- PbTa2O6 (P4/mmm): r²SCAN conventional cell volume (Z = 1) 124.7 Å³, volume per atom 13.85 Å³
- hexagonal CoCN2 (P63/mmc): GGA-PBEsol unit cell volume 68.43 Å³, number of formula units Z 2
- orthorhombic Mg2BaS3 (Immm): GGA-PBEsol volume of the conventional unit cell (Z = 2) 270.5 Å³
- monoclinic Te (C2): GGA-PBEsol unit cell volume 192.0 Å³, number of atoms in the cell 6, volume per atom 32.00 Å³
- orthorhombic MoHfB2 (Amm2): DFT-LDA unit cell volume (8 atoms) 87.96 Å³
- Zr3Ni4Ge4 (Immm): GGA-PBEsol cell volume 323.9 Å³, number of atoms in the cell 22
- rhombohedral PdCoGe4 (R-3m): GGA-PBEsol conventional cell volume (hexagonal axes, Z = 3) 290.1 Å³
- rhombohedral GdSbTe3 (R3m): r2SCAN+rVV10 unit cell volume (hexagonal axes) 505.8 Å³, number of atoms in the cell 15, volume per atom 33.72 Å³
- tetragonal Co4Fe3Ge (P4/mmm): GGA-PBEsol unit cell volume (Z = 1) 89.06 Å³
- rock-salt GaAs (Fm-3m): GGA-PBE volume of the unit cell (Z = 4) 160.9 Å³, volume per atom 20.11 Å³
- cubic NbTi2Zr (Fm-3m): GGA-PBE conventional cell volume (16 atoms) 297.9 Å³, volume per atom 18.62 Å³
- A15 IrTi3: vdW-DF3-opt2 unit cell volume (8 atoms) 123.1 Å³, volume per atom 15.39 Å³
- monoclinic CuNaRb4O3 (C2/m): r2SCAN+rVV10 cell volume (Z = 2) 432.2 Å³
- orthorhombic NiCoFe2 (Pmmm): PET-OMat-S (machine-learned potential) volume of the conventional unit cell 45.03 Å³, number of atoms in the cell 4, volume per atom 11.26 Å³
- monoclinic CuBiRbCl6 (C2): r2SCAN+U+rVV10 conventional cell volume (18 atoms) 550.6 Å³
- orthorhombic Co2Ca2BSi (Immm): HSE unit-cell volume (12 atoms) 210.9 Å³
- cubic CdCu4Hf (F-43m): MACE-MPA-0 (machine-learned potential) unit cell volume 347.6 Å³, number of atoms in the cell 24
- rhombohedral Pd3Te2 (R32): revTPSS unit-cell volume (hexagonal axes, 15 atoms) 312.0 Å³
- monoclinic SnC3O8 (C2): GGA-PBE cell volume (Z = 2) 237.3 Å³
- rhombohedral InCuSi2O6 (R3): r²SCAN unit cell volume (hexagonal axes, Z = 3) 293.2 Å³
- monoclinic HgMgS2 (Cm): HSE unit cell volume 177.5 Å³, number of formula units Z 2, volume per atom 22.19 Å³
- Cu2ZnGeTe4 (I-42m): HSE unit cell volume 440.1 Å³, number of formula units Z 2
- BiNbO4 (Cm): MACE-MPA-0 (machine-learned potential) conventional cell volume (12 atoms) 197.1 Å³, volume per atom 16.43 Å³
- cubic U3PaCs4O12 (Im-3m): r2SCAN+U unit cell volume 681.6 Å³, number of atoms in the cell 40